Simulation summary

ZnPd4Co (P4/mmm, #123) / DFT (PBEsol) / bulk elastic modulus: 193 GPa
AlEr3N (Pm-3m, #221) / r2SCAN meta-GGA / bulk elastic modulus: 102 GPa
Ga3Ru4Zr (R-3m, #166) / r2SCAN meta-GGA / bulk elastic modulus: 215 GPa
CuRhBa3 (P21/m, #11) / r2SCAN meta-GGA / bulk elastic modulus: 17 GPa
Na4CP2O7·2H2O (P-4, #81) / r2SCAN+rVV10 / bulk elastic modulus: 42 GPa
Hf5Mg2O12 (P1, #1) / r2SCAN meta-GGA / bulk elastic modulus: 195 GPa
GaCr3 (Pm-3n, #223) / r2SCAN meta-GGA / bulk elastic modulus: 92 GPa
NaCa4B3N6 (Im-3m) / r2SCAN meta-GGA / bulk elastic modulus: 90 GPa
BeCu2SiSe4 (I-42m, #121) / r2SCAN meta-GGA / bulk elastic modulus: 76 GPa
NiGeSb (Pbca) / r2SCAN+rVV10 / bulk elastic modulus: 113 GPa
Al2AuPtCa (I4mm, #107) / r2SCAN meta-GGA / bulk elastic modulus: 96 GPa
ErNi4B (P6/mmm) / r2SCAN meta-GGA / bulk elastic modulus: 180 GPa
V5MoRu4 (P4/mmm) / r2SCAN meta-GGA / bulk elastic modulus: 251 GPa
Pt5Ca2Si2 (P4/mmm, #123) / r2SCAN meta-GGA / bulk elastic modulus: 143 GPa
Fe4Al11 (P-1) / r2SCAN meta-GGA / bulk elastic modulus: 135 GPa
In (P63/mmc, #194) / r2SCAN meta-GGA / bulk elastic modulus: 42 GPa [measured: In (fct, I4/mmm): bulk modulus = 41.1 GPa]
CdMgSe2 (Pmn21, #31) / r2SCAN+rVV10 / bulk elastic modulus: 52 GPa
Sc8MoB12O3 (P-3m1) / r2SCAN meta-GGA / bulk elastic modulus: 205 GPa
HfPdAl2 (P4/mmm) / SevenNet-0 (machine-learned potential) / bulk elastic modulus: 132 GPa
SrCuScTe2Se (Cmcm) / r2SCAN+rVV10 / bulk elastic modulus: 53 GPa
BaTeO3 (P21/m, #11) / r2SCAN meta-GGA / bulk elastic modulus: 48 GPa
CuBa2O2F2 (I4/mmm, #139) / WC / bulk elastic modulus: 91 GPa
skutterudite CoAs3 / vdW-DF3-opt2 / bulk elastic modulus: 118 GPa [measured: bulk modulus = 101 GPa (skutterudite)]
L21 InAu2Er / r2SCAN meta-GGA / bulk elastic modulus: 107 GPa